Computed values

At the rev-vdW-DF2 level, a nanosheet of 2H-WTe2 (2 layers) shows a cleaving energy of 0.38 J/m^2.
According to vdW-DF-cx, a nanosheet of HfSnS4 [No. 12] (1 layer) has a cleaving energy of 0.38 J/m^2.
At the PBE+D3(BJ) level, a sheet of Mo2S3Se [Pmn21] (1 layer) shows a cleaving energy of 0.53 J/m^2.
At the optB88-vdW level, a sheet of NbSe2 [P63/mmc] (3 layers) shows a cleaving energy of 0.44 J/m^2.
According to PET-OMAD-S+D3(BJ) (machine-learned potential), a nanosheet of SnGeSSe3 [No. 8] (1 layer) has a cleaving energy of 0.59 J/m^2.
At the PBE+D3(BJ) level, a nanosheet of SnGeS4 [No. 10] (1 layer) shows a cleaving energy of 0.33 J/m^2.
At the r2SCAN+D3(BJ) level, a nanosheet of CuI [No. 129] (3 layers) shows a cleaving energy of 0.31 J/m^2.
According to optB88-vdW, a nanosheet of alpha-SnSe (4 layers) (remark: doubtful) has a cleaving energy of 0.44 J/m^2.
According to MACE-MPA-0+D3(BJ) (machine-learned potential), a nanosheet of WMo2S6 [No. 8] (1 layer) has a cleaving energy of 0.55 J/m^2.
According to PET-OMat-S+D3(BJ) (machine-learned potential), a nanosheet of SnP2S6 [No. 146] (1 layer) has a cleaving energy of 0.28 J/m^2.
At the PBE+D3(BJ) level, a nanosheet of TiSnSe4 [No. 11] (1 layer) shows a cleaving energy of 0.41 J/m^2.
At the CHGNet 0.3.0+D3(BJ) (machine-learned potential) level, a nanosheet of rhombohedral Bi2Te3 (2 layers) shows a cleaving energy of 0.36 J/m^2.
At the PBE+D3(BJ) level, a sheet of TaSe2 [P63/mmc] (3 layers) shows a cleaving energy of 0.57 J/m^2.
At the PBE+D3(BJ) level, a sheet of In2NCl [Pmn21] (2 layers) shows a cleaving energy of 0.39 J/m^2.
At the SevenNet-l3i5+D3(BJ) (machine-learned potential) level, a sheet of CuInP2Se6 [P-31c] (1 layer) shows a cleaving energy of 0.36 J/m^2.
At the r2SCAN+D4 level, a sheet of Bi2Sb2Se3Te3 [C2/m] (1 layer) (remark: doubtful: it includes the strain energy of another functional's geometry) shows a cleaving energy of 0.22 J/m^2.